Simulation summary

## monoclinic SnHfV2S8 [P2/m, no. 10], lattice fixed to that of SnHfNb2S8
rVV10 results
density of states N(E) averaged over approximately EF ± 0.4 eV: 0.567 states/eV per atom
near-EF spin polarization: 67.10 %
largest single-site spin moment (m_max): 1.130 μB

## orthorhombic SrBiO2Br [Cmcm, no. 63]
DFT (r2SCAN) results
wavenumber shift per unit pressure of the highest-lying mode: 4.8 cm-1/GPa
Gruneisen parameter of the highest phonon mode: 0.33
minimum mode Grüneisen parameter for frequencies at or above 50 cm-1: 0.33
volumetric elastic modulus: 38 GPa

## monoclinic MnSb2O6Te [C2/c, no. 15]
hybrid DFT (HSE06) results
calculated energy band gap: 3.22 eV

## elpasolite Cs2NaYBr6 [Fm-3m, no. 225]
r2SCAN+rVV10 shifted to the HSE06 gap results
direct absorption onset at α = 10 μm⁻¹: 5.80 eV
direct contribution to the absorption coefficient at 589 nm: 0.00 per μm
ideal solar conversion efficiency of a 0.5 micron thick PV cell without phonon-assisted absorption: 0.0 %

## pseudobrookite Fe2TiO5, (0 0 1) surface, outermost layer Fe, subsurface O
r2SCAN+U results
site-projected magnetic moment of the outermost Fe atoms: 3.69 μB

## rhombohedral Cs4PtAs2 [R-3m, no. 166]
r2SCAN+rVV10 shifted to the HSE06 gap results
direct absorption onset at α = 10 μm⁻¹: 1.29 eV
ideal solar conversion efficiency of a 0.5 micron thick PV cell without phonon-assisted absorption: 24.6 %

## PrRhIn4 [Pmma]
r2SCAN+rVV10 results
remark: 4f moments left out
net magnetization: 0.00 Bohr magnetons per atom

## monoclinic In3Ga2Sb5 [C2/m, no. 12]
DFT (r2SCAN) results
unit-cell parameter a: 14.08 Å
cell parameter along the b axis: 4.184 Å
cell length c: 10.31 Å
density: 6.879 g/cc
average distance from each atom to its closest neighbor: 2.927 Å
conventional-cell β: 119.7 °

## In0.58Sn0.42O1.71 glass
DFT (r2SCAN) results
remark: a learned potential made the glass
static dielectric constant: 15.466

## orthorhombic NbMoO4 [Cmmm, no. 65]
r2SCAN+U results
elastic shear modulus: 84 GPa
modulus of elasticity: 223 GPa

## trigonal MgPb3Sn2Te6 [P3m1, no. 156]
PET-OMat-S (machine-learned potential) results
remark: without LO-TO splitting
top zone-centre optical mode: 200 cm-1

## monoclinic Y4RuBi [C2/c, no. 15]
DFT (r2SCAN) results
plasma frequency ωp: 1.73 eV
square root of the mean-square Fermi velocity: 2.06 ×10⁵ m/s
bulk resistivity × electron mean free path: 36.7 ×10⁻¹⁶ Ω m²
smallest principal plasma frequency: 1.11 eV
plasma frequency along the direction where it is highest: 2.23 eV
ρλ product along the best axis: 23.2 ×10⁻¹⁶ Ω m²

## NaAgAl2S4 [I-42m]
DFT (r2SCAN) results
volume per atom: 21.9 Å3/atom

## wadeite (K2ZrSi3O9)
DFT (r2SCAN) results
elastic shear modulus: 41 GPa
modulus of elasticity: 103 GPa

## HgZn2S3 [Fdd2]
DFT (r2SCAN) results
maximum Pockels coefficient r_max: 5.98 pm/V
largest EO figure of merit n³r: 97.8 pm/V
maximum electro-optic figure of merit n³r/ε (ε along the field): 8.17 pm/V

## triclinic C8H16CuN4O2 [P-1, no. 2]
r2SCAN+rVV10 results
formation energy: -0.22 eV/atom

## Mg4ZnSe5 [P3m1]
r2SCAN+rVV10 results
density: 3.66 g/cc
energy above the lowest-energy combination of other phases: 27 meV atom⁻¹
cohesion energy: 3.56 eV/atom

## hexagonal Fe3PbSb2 [P-6m2, no. 187]
hybrid DFT (HSE06) results
remark: without LO-TO splitting
top zone-centre optical mode: 238 cm-1

## Zr5Co2Pd [I4/mcm]
DFT (r2SCAN) results
net magnetization: 0.00 Bohr magnetons per atom

## triclinic LiV(PO4)F [P-1, no. 2]
r2SCAN+U shifted to the HSE06 gap results
direct absorption onset at α = 1 μm⁻¹: 3.24 eV
calculated offset of the absorption onset above the band gap: 0.14 eV
direct absorption onset at α = 10 μm⁻¹: 5.28 eV
direct contribution to the absorption coefficient at 589 nm: 0.00 per μm
ideal solar conversion efficiency of a 0.5 micron thick PV cell without phonon-assisted absorption: 2.1 %

## Y8FeGa2 [C2/m], (110) surface, 9.5 Å film
DFT (r2SCAN) results
E_vac − EF: 3.12 eV

## orthorhombic Al2Ga3BP6 [Pmm2, no. 25]
DFT (r2SCAN) results
remark: without LO-TO splitting
top zone-centre optical mode: 633 cm-1

## CrSi [P213], neutral Cr vacancy, Cr-rich
DFT (r2SCAN) results
formation energy before relaxation: 2.09 eV
change in net magnetic moment: -1.3 μB

## monoclinic Mg3Te2Se [Cc, no. 9], Mg self-interstitial (Mg_i), growth conditions giving the lowest defect formation energy
r2SCAN+rVV10 with HSE06 band edges results
remark: further charges may be stable
midgap formation energy: 0.62 eV

## Sr3(Se2O5)(SeO3)Cl2 [Pnma]
DFT (r2SCAN) results
energy above the ground-state hull: 0.0 meV atom⁻¹
cohesion energy: 4.39 eV/atom
density: 4.14 g/cc

## orthorhombic HoTe3 [Cmcm, no. 63], mobile electrons
r2SCAN + SOC results
remark: The undoped crystal's own electrons and holes change the coefficient by 10 μV/K or more up to 10²¹ per cm³ at 300 K, up to 10²¹ at 600 K and up to 10²¹ at 900 K, and the second set's often at heavier doping and lower temperature too. Those values hang on the overlap, and on giving electrons and holes the same relaxation time. r2SCAN can close a real gap
maximum power factor per unit relaxation time (PF/τ) at 300 K: 0.92 ×10¹⁰ W/(m K² s)
maximum power factor per unit relaxation time (PF/τ) at 600 K: 2.6 ×10¹⁰ W/(m K² s)
maximum power factor per unit relaxation time (PF/τ) at 900 K: 5.4 ×10¹⁰ W/(m K² s)

## tetragonal BaIrGe [P4/nmm, no. 129], -3% (001) biaxial strain
hybrid DFT (HSE06) results
lowest zone-center optical phonon frequency (negative if imaginary): 64.15 cm-1

## rhombohedral Cd3ZnSTe3 [R3m, no. 160], -1.5% (11-20) biaxial strain
Stillinger-Weber (force field) results
lowest zone-center optical phonon frequency (negative if imaginary): 38.49 cm-1

## Fm-3m PrH2(110) on Cmcm HfSi2(021)
r2SCAN+rVV10 results
work per unit area to separate the interface into two free surfaces: 1.43 J m-2
minimum interfacial distance: 2.50 Å
contact potential difference Φ(PrH2) − Φ(HfSi2): -2.97 eV

## hexagonal Y5Si3 [P63/mcm, no. 193]
DFT (r2SCAN) results
unscreened Drude ħω_p: 1.74 eV
lowest bulk plasmon energy: 14.22 eV
solar absorptance of an opaque sample: 52 %
daylight transmission at 10 nm thickness: 29 %
bandwidth of hyperbolic dispersion: 0.00 eV
⟨ε2^inter⟩ (800–2500 nm): 18

## monoclinic Ba4PdIn [P21/m, no. 11]
DFT (r2SCAN) results
(ρλ)_max (worst transport axis): 47.0 ×10⁻¹⁶ Ω m²

## tetragonal Cs2ZrBr5I [I4mm, no. 107]
G0W0+BSE results
binding energy E_bind of the lowest momentum-direct exciton: 1.439 eV
lowest bright exciton energy: 3.299 eV
RI at 589 nm (incl. excitons): 1.904